Calculated properties

NaDyS2 in R-3m was studied in r2SCAN meta-GGA, where its electron Frohlich coupling equals 1.89, its electron polaron binding equals 73 meV, its electron polaron mass equals 0.80 m_e, its hole Frohlich coupling equals 2.27, its hole polaron binding equals 88 meV and its hole polaron mass equals 1.5 m_e.
Within GGA-PBEsol, YCuSTe in R-3m is found to have an energy of formation of -1.14 eV per atom.
CaBi7Ti6O24 in P1 was studied in r2SCAN meta-GGA, where its effective density of valence states at 300 K equals 1.3e+20 per cm³, its distance to the next valence band of its spin equals 0.42 eV and its distance to the valence top of the other spin equals 0.44 eV.
CaAl2S4 in I422 was studied in SG4, where its energy of formation equals -1.32 eV per atom.
CuInSn2O6 in R3 (-1.5% uniaxial strain along [0001]) was studied in r2SCAN meta-GGA, where its mean transverse strain equals 0.317 %.
Within r2SCAN+DMFT at 600 K with J = 0.85 eV and a fixed double counting, paramagnetic, Nb2MnPd in I4/mmm (j: 0.85, double counting: fixed, bands: r2scan, kelvin: 600) is found to have a paramagnet's gap by DMFT of 0.0 eV, a paramagnet's largest lasting local moment along one axis by DMFT of 1.50 μB and a largest instantaneous local moment along one axis by DMFT of 2.53 μB.
Within r2SCAN meta-GGA, ZrFeSi in P4/nmm is found to have an interband ε2 (0.5 eV) of 40, an interband ε2 (0.75 eV) of 37, an interband ε2 (1 eV) of 32, an interband ε2 (1.25 eV) of 26, an interband ε2 (1.5 eV) of 27 and an interband ε2 (2 eV) of 19.
CsIBr in Cm (Cm ordered phase, 25% dissimilar pairs) was studied in HISS, where its calculated band gap equals 3.05 eV.